DFT results

DFT-r2SCAN gives a (001) slab of BaIrP [Cmce] (11.5 Å thick layer) a surface energy σ of 1.41 J/m2.